| Crystal | Space group | Case | Theory | Remark | Result | measured |
|---|---|---|---|---|---|---|
| CoRhAs2 (cobalt rhodium arsenide) | P2_1/m | - | PBEsol+DMFT | - | γel 8.140 mJ/(mol K²) | - |
| CaSc3Se4 (calcium scandium selenide) | Cmmm | - | r2SCAN | - | energy above the ground-state hull 60 meV per atom; E_coh per atom 4.93 eV per atom; N(EF) 0.59 per eV per atom; band value of the electronic specific heat coefficient 11.12 mJ/(mol K²); density 4.73 g/cc | - |
| Cu3Sn with Ag on 6 of 30 Cu sites and Sb on 2 of 10 Sn sites | - | - | r2SCAN | it fails the test of stability | volumetric change from elements to compound -7.98 %; ΔfH 0.0343 eV/atom; energy above the convex hull of competing phases 0.055 eV/atom | - |
| Ti-Ta-W compound TiTa5W2 | I4/mmm | - | r2SCAN | - | energy above the ground-state hull 38 meV per atom; E_coh per atom 7.57 eV per atom; N(EF) 1.18 per eV per atom; band value of the electronic specific heat coefficient 22.16 mJ/(mol K²); density 15.82 g/cc; heat of formation with spin-orbit effects included -0.025 eV per atom | - |
| Zr3NiO | Cmcm | +1.5% biaxial strain in the (010) plane, other dimensions held | PBEsol+DMFT | - | γel 9.210 mJ/(mol K²) | - |
| Ir-Ni compound Ir4Ni | I4/m | - | PBEsol+DMFT | - | γel 17.785 mJ/(mol K²) | - |
| Y6CTe2 | P2_1/c | - | r2SCAN+rVV10 | - | energy above the ground-state hull 50 meV per atom; E_coh per atom 5.13 eV per atom; N(EF) 0.74 per eV per atom; band value of the electronic specific heat coefficient 15.75 mJ/(mol K²); density 5.57 g/cc; heat of formation with spin-orbit effects included -0.821 eV per atom | - |
| LaYSe2 | R3m | - | r2SCAN+rVV10 | - | energy above the ground-state hull 34 meV per atom; E_coh per atom 5.62 eV per atom; N(EF) 0.26 per eV per atom; band value of the electronic specific heat coefficient 2.44 mJ/(mol K²); density 6.12 g/cc | - |
| a-In23.2Zn9Sn5.3Ga3.3O59.3 | - | - | r2SCAN+rVV10 | a learned potential made the glass | vibrational entropy at room temperature 2.67 k_B per atom; zero-point vibrational energy (ZPVE) 61.3 meV per atom | - |
| Sr6Os2ON6 | R-3 | - | r2SCAN | - | energy above the ground-state hull 0.0 meV per atom; E_coh per atom 4.93 eV per atom; N(EF) 0.30 per eV per atom; band value of the electronic specific heat coefficient 10.6 mJ/(mol K²); density 6.04 g/cc; heat of formation with spin-orbit effects included -1.026 eV per atom | - |
| CaIrSn2 | Cmcm | - | r2SCAN | - | vibrational entropy S_vib at T = 50 K 18.8 J/(mol K); vibrational entropy S_vib at T = 100 K 58.0 J/(mol K); vibrational entropy S_vib at T = 200 K 116.4 J/(mol K); vibrational entropy S_vib at T = 298 K 154.0 J/(mol K); vibrational entropy S_vib at T = 600 K 222.4 J/(mol K); vibrational entropy S_vib at T = 1000 K 273.2 J/(mol K) | - |
| 4H-silicon carbide (SiC) | P6_3mc | P63mc symmetry prior to optimization | PET-OMAD-S (machine-learned potential) | - | frequency of the lowest Γ-point optical mode (negative values denote imaginary frequencies) 186.1 1/cm; directionally averaged linear coefficient of thermal expansion (CTE) at room temperature 2.358 10⁻⁶/K; in-plane (⊥ c) coefficient of linear thermal expansion at room temperature 2.021 10⁻⁶/K; linear expansion coefficient α∥c at room temperature 3.032 10⁻⁶/K; average Grüneisen parameter at room temperature 0.686; Cp at room temperature 27.42 J/(mol K) | linear thermal expansion coefficient = 4 10⁻⁶/K (4H), linear thermal expansion coefficient = 4.2 10⁻⁶/K (4H, in the basal plane), linear thermal expansion coefficient = 4.68 10⁻⁶/K (4H, along c), heat capacity = 28 J/(mol K) (4H); SiC (phase not stated): Grüneisen parameter = 0.76 (300 K) |
| Co2Ni2AsP | Imma | - | PBEsol+DMFT | - | γel 4.818 mJ/(mol K²) | - |
| Mn4Al3 | - | (001) film, about 10 Å thick ({100} on the underlying cubic axes), with In for the outermost Al | PBEsol+DMFT | - | γel 31.836 mJ/(mol K²) | - |
| CrFeB2 (chromium iron boride) | Amm2 | - | PBEsol+DMFT | - | γel 47.64 mJ/(mol K²) | - |
| Ni-Ru-Ir compound NiRu3Ir12 | P4/mmm | - | r2SCAN | - | energy above the ground-state hull 17 meV per atom; E_coh per atom 6.84 eV per atom; N(EF) 0.85 per eV per atom; band value of the electronic specific heat coefficient 32.0 mJ/(mol K²); density 19.94 g/cc; heat of formation with spin-orbit effects included -0.031 eV per atom | - |
| CaCl2 | Pbcn | - | r2SCAN | - | frequency of the lowest Γ-point optical mode (negative values denote imaginary frequencies) 51.54 1/cm; average Grüneisen parameter at room temperature 0.889; Cp at room temperature 71.40 J/(mol K); entropy (298.15 K) 107.28 J/(mol K) | CaCl2 (Pnnm): heat capacity = 72.59 J/(mol K), standard entropy = 105 J/(mol K) (298 K) |
| BaZnInSn2 | I-4m2 | - | r2SCAN | - | energy above the ground-state hull 68 meV per atom; E_coh per atom 2.88 eV per atom; N(EF) 0.23 per eV per atom; band value of the electronic specific heat coefficient 2.75 mJ/(mol K²); density 6.33 g/cc; heat of formation with spin-orbit effects included -0.401 eV per atom | - |
| Ca-Rh compound Ca2Rh | Fm-3m | - | PBEsol | - | frequency of the lowest Γ-point optical mode (negative values denote imaginary frequencies) 134.2 1/cm; directionally averaged linear coefficient of thermal expansion (CTE) at room temperature 15.41 10⁻⁶/K; average Grüneisen parameter at room temperature 1.317; Cp at room temperature 75.00 J/(mol K); entropy (298.15 K) 121.17 J/(mol K) | - |
| Fe3PdP4 (iron palladium phosphide) | Pm | - | r2SCAN | - | energy above the ground-state hull 107 meV per atom; E_coh per atom 4.31 eV per atom; N(EF) 0.17 per eV per atom; band value of the electronic specific heat coefficient 3.20 mJ/(mol K²); density 6.81 g/cc | - |
| Hf3V2C2 (hafnium vanadium carbide) | I4/mmm | double counting: fixed, bands: pbesol, kelvin: 600 | PBEsol+DMFT at 600 K with a fixed double counting | - | proportion of states on the magnetic ions at the poorer edge of the DMFT band gap, defined as 0 if the gap is absent or set by a broad band 0.00 %; electronic heat capacity coefficient by DMFT 25.2 mJ/(mol K²) | - |
| Sr2HfMoO6 (strontium hafnium molybdenum oxide) | Fm-3m | - | PBEsol+DMFT | - | γel 43.25 mJ/(mol K²) | - |
| a-SiC:H (21 at.% Si, 72 at.% C and 7 at.% H, mass density 1.979 g cm⁻³) | - | - | r2SCAN+rVV10 | a learned potential made the glass | vibrational entropy at room temperature 1.086 k_B per atom; zero-point vibrational energy (ZPVE) 144 meV per atom | - |
| Pr2Ni3Ge5 | Ibam | - | r2SCAN+DMFT at 600 K with a fixed double counting | 4f levels left out | proportion of states on the magnetic ions at the poorer edge of the DMFT band gap, defined as 0 if the gap is absent or set by a broad band 0.00 %; electronic heat capacity coefficient by DMFT 7.6 mJ/(mol K²) | - |
| AgBiCuO4 (silver bismuth copper oxide) | Imma | - | r2SCAN+U | - | energy above the ground-state hull 61 meV per atom; N(EF) 0.07 per eV per atom; band value of the electronic specific heat coefficient 1.19 mJ/(mol K²); density 7.72 g/cc; heat of formation with spin-orbit effects included -0.685 eV per atom | - |
| CsTiSe2 | C2/c | -3% biaxial strain in the (100) plane, other dimensions held | PBEsol+DMFT | - | γel 20.536 mJ/(mol K²) | - |
| TaCuSn2 | P4/nmm | - | r2SCAN | - | energy above the ground-state hull 188 meV per atom; E_coh per atom 4.43 eV per atom; N(EF) 0.29 per eV per atom; band value of the electronic specific heat coefficient 2.72 mJ/(mol K²); density 10.78 g/cc; heat of formation with spin-orbit effects included 0.161 eV per atom | - |
| NbPd4In | C2/m | - | r2SCAN | - | energy above the ground-state hull 61 meV per atom; E_coh per atom 4.65 eV per atom; N(EF) 0.49 per eV per atom; band value of the electronic specific heat coefficient 6.96 mJ/(mol K²); density 10.94 g/cc | - |
| BaCaCdSb2 | Cmc21 | - | r2SCAN+rVV10 | - | heat capacity at constant volume (50 K) 63.5 J/(mol K); heat capacity at constant volume (100 K) 101.0 J/(mol K); heat capacity at constant volume (200 K) 118.0 J/(mol K); heat capacity at constant volume (298 K) 121.5 J/(mol K); heat capacity at constant volume (600 K) 124.0 J/(mol K); heat capacity at constant volume (1000 K) 124.5 J/(mol K) | - |
| Cu3GeBr2F6 | C2/m | - | r2SCAN+U | - | energy above the ground-state hull 85 meV per atom; N(EF) 0.19 per eV per atom; band value of the electronic specific heat coefficient 5.3 mJ/(mol K²); density 4.91 g/cc | - |
| Y-Ag-Zn compound Y5Ag4Zn | P4/mmm | - | r2SCAN | - | energy above the ground-state hull 0.0 meV per atom; E_coh per atom 3.69 eV per atom; N(EF) 0.60 per eV per atom; band value of the electronic specific heat coefficient 14.2 mJ/(mol K²); density 6.63 g/cc | - |
| Ti2O | P42/mnm | on the lattice of Zr2O | PBEsol+DMFT | - | γel 9.411 mJ/(mol K²) | - |